Computed values

- Mn2 Pd4 Sb1 Sn1 (No. 166), cadmium incorporated on the antimony sublattice, 1/4 substitution: PBEsol+DMFT largest long-lived d-shell local moment in the paramagnetic state 4.015 Bohr magnetons, maximum short-time (τ = 0) d-shell moment 4.088 Bohr magnetons
- Al4 Fe2 Mn1 (No. 166): PBEsol+DMFT (remark: not the ground state) largest long-lived d-shell local moment in the paramagnetic state 2.920 Bohr magnetons, maximum short-time (τ = 0) d-shell moment 3.182 Bohr magnetons
- In12 Mn1 (No. 204), external pressure of 1 GPa: PBEsol+DMFT largest long-lived d-shell local moment in the paramagnetic state 3.624 Bohr magnetons, maximum short-time (τ = 0) d-shell moment 3.747 Bohr magnetons
- 1T-VSeS (No. 156): PBEsol+DMFT largest long-lived d-shell local moment in the paramagnetic state 0.491 Bohr magnetons, maximum short-time (τ = 0) d-shell moment 1.874 Bohr magnetons, effective mass enhancement 1.470